When CsF₇Sb₂ [No. 15] is calculated with r2SCAN, the E_above_hull is 0.0 meV per atom, the cohesive energy (E_coh) is 3.85 eV atom⁻¹, the ρ is 4.62 g/cm3 and the SOC-corrected formation energy is -2.651 eV atom⁻¹.
We ran HSE06 on Cs₂S₂Te [No. 36] (remark: without LO-TO splitting) and found that its highest optical phonon frequency at Γ is 361 cm-1.
When Co₂Sb₂ScV [No. 31] (evaluated at temperature T = 600 K) is calculated with r2SCAN, the κ_lat (a axis) is 5.6 W m⁻¹ K⁻¹, the lattice contribution to the b-axis thermal conductivity is 4.5 W m⁻¹ K⁻¹ and the lattice thermal conductivity along the c axis is 5.7 W m⁻¹ K⁻¹.
When p-type carriers in silicon monoselenide [No. 36] is calculated with HSE06 with spin–orbit coupling, the maximum power factor divided by relaxation time at 300 K is 6.6 ×10¹⁰ W/(m K² s), the maximum power factor divided by relaxation time at 600 K is 16 ×10¹⁰ W/(m K² s) and the maximum power factor divided by relaxation time at 900 K is 27 ×10¹⁰ W/(m K² s).